Within DFT-r2SCAN, Be6B2C3 (No. 164) is found to have a unit cell volume (Z = 1) of 73.59 Å³ and a volume per atom of 6.690 Å³.
Within PET-OMAD-S (machine-learned potential), Au6SnGe (No. 25) is found to have a cell volume V (8 atoms) of 142.4 Å³.